Simulation summary

| formula | space group | theory | result |
|---|---|---|---|
| C5H4CuN3O | Pnma | r2SCAN+rVV10 | mean phonon frequency ⟨ω⟩ for Cu atoms 147 cm⁻¹; mean phonon frequency ⟨ω⟩ for C atoms 851 cm⁻¹; mean phonon frequency ⟨ω⟩ for O atoms 421 cm⁻¹; mean phonon frequency ⟨ω⟩ for N atoms 666 cm⁻¹; mean phonon frequency ⟨ω⟩ for H atoms 1677 cm⁻¹ |
| double perovskite Ba₂GdNbO₆ | I4/m | r2SCAN meta-GGA | mean phonon frequency ⟨ω⟩ for Ba atoms 92 cm⁻¹; mean phonon frequency ⟨ω⟩ for Gd atoms 146 cm⁻¹; mean phonon frequency ⟨ω⟩ for Nb atoms 248 cm⁻¹; mean phonon frequency ⟨ω⟩ for O atoms 351 cm⁻¹ |
| SrRu2O8 | R-3 | r2SCAN meta-GGA | mean phonon frequency ⟨ω⟩ for Sr atoms 111 cm⁻¹; mean phonon frequency ⟨ω⟩ for Ru atoms 254 cm⁻¹; mean phonon frequency ⟨ω⟩ for O atoms 385 cm⁻¹ |
| SrAu2(SO4)4 | Fddd | r2SCAN meta-GGA | mean phonon frequency ⟨ω⟩ for Sr atoms 131 cm⁻¹; mean phonon frequency ⟨ω⟩ for Au atoms 144 cm⁻¹; mean phonon frequency ⟨ω⟩ for S atoms 667 cm⁻¹; mean phonon frequency ⟨ω⟩ for O atoms 518 cm⁻¹ |
| hexagonal GaS | P-6m2 | r2SCAN+rVV10 | mean phonon frequency ⟨ω⟩ for Ga atoms 177 cm⁻¹; mean phonon frequency ⟨ω⟩ for S atoms 267 cm⁻¹ |
| Cu9SbAs2S12 | I-42m | r2SCAN meta-GGA | mean phonon frequency ⟨ω⟩ for Cu atoms 119 cm⁻¹; mean phonon frequency ⟨ω⟩ for Sb atoms 142 cm⁻¹; mean phonon frequency ⟨ω⟩ for As atoms 188 cm⁻¹; mean phonon frequency ⟨ω⟩ for S atoms 254 cm⁻¹ |
| CaAlGeF | P4/nmm | r2SCAN meta-GGA | DOS-weighted average phonon frequency ωav 213 cm⁻¹; equivalent Debye temperature for the first phonon frequency moment 408 K; largest phonon DOS gap 0 cm⁻¹; ZPVE 39.6 meV/atom; constant-volume specific heat (Cv, 298 K) 0.570 J/(g K) |
| cubic CuFe₅O₈ | F-43m | r2SCAN+U | mean phonon frequency ⟨ω⟩ for Cu atoms 142 cm⁻¹; mean phonon frequency ⟨ω⟩ for Fe atoms 242 cm⁻¹; mean phonon frequency ⟨ω⟩ for O atoms 429 cm⁻¹ |